Computed values

compound, symmetry, theory, remark, result
LiSr₂Si₃, Fddd, r2SCAN with spin–orbit coupling, "The undoped crystal's own electrons and holes change the coefficient by 10 μV/K or more up to 10²⁰ per cm³ at 300 K, up to 10²⁰ at 600 K and up to 10²¹ at 900 K, and the second set's often at heavier doping and lower temperature too. Those values, of which some even have their sign reversed, hang on the gap, and on giving electrons and holes the same relaxation time. r2SCAN usually makes a gap too narrow. HSE06 gives these bands no gap", undoped c-axis Seebeck coefficient at 300 K 142 μV/K; undoped c-axis Seebeck coefficient at 600 K 148 μV/K; undoped c-axis Seebeck coefficient at 900 K 127 μV/K
MgInIO₆, P-31c, r²SCAN, -, closest I–O contact distance 1.89 angstrom; closest In–O contact distance 2.16 angstrom; closest Mg–O contact distance 2.18 angstrom
La2ScPd9, P4/mmm, r²SCAN, -, ε2 at 0.5 eV excluding the intraband (Drude) term 16; ε2 at 0.75 eV excluding the intraband (Drude) term 3.4; ε2 at 1 eV excluding the intraband (Drude) term 1.6; ε2 at 1.25 eV excluding the intraband (Drude) term 1.7; ε2 at 1.5 eV excluding the intraband (Drude) term 5.4; ε2 at 2 eV excluding the intraband (Drude) term 21
Ag₂TcF₆, P4₂/mnm, r²SCAN, -, average atomic basin volume of silver from Bader analysis 20.6 Å^3; average atomic basin volume of technetium from Bader analysis 10.6 Å^3; average atomic basin volume of fluorine from Bader analysis 15.1 Å^3
Mg4Rh7P6, Im-3m, r²SCAN, -, "temperature coefficient of resistance (TCR) at 300 K 0.39 % per K; specific electrical resistance at 77 K 7.2 uOhm cm; electrical resistivity ρ at 300 K of a 8 nm wire oriented along the most favourable of the three axes 91 uOhm cm; current-weighted electron mean free path at 300 K 5.5 nm; Drude relaxation time at 300 K 13 fs; κe (Wiedemann–Franz, 300 K) 12 W/m-K"
La6In5Sb, Immm, r²SCAN, -, indium 5p occupation number per atom 1.9; occupied In 5p band center relative to the Fermi level -1.54 eV; antimony 5s occupation number per atom 1.5; occupied Sb 5s band center relative to the Fermi level -9.46 eV; antimony 5p occupation number per atom 3.5; occupied Sb 5p band center relative to the Fermi level -2.70 eV
Ni₈GeSi₇, P-1, r²SCAN, -, formation energy from the elements -0.44 eV atom⁻¹
Tl₂MnCl₅, Cm, r2SCAN+U+rVV10, -, closest Mn–Cl contact distance 2.30 angstrom; closest Tl–Cl contact distance 3.18 angstrom
C₁₂H₁₂N₂Te₂, P-1, HSE06+D3(BJ), -, me* 1.18 m₀
Ta₄Ru₅Ga, P4/mmm, r²SCAN, -, Bader partial charge averaged over Ta sites 1.25 e; Bader partial charge averaged over Ru sites -1.08 e; Bader partial charge averaged over Ga sites 0.43 e
Ca₂Pd₅Zn₅, Pmmm, r²SCAN, -, closest Pd–Zn contact distance 2.57 angstrom; closest Ca–Pd contact distance 2.94 angstrom
F-43m ZnTe(100) on Fm-3m CaS(100), -, r2SCAN+rVV10, -, W_sep 0.462 J m⁻²; shortest distance across the interface 2.37 angstrom; interfacial dipole energy 1.49 eV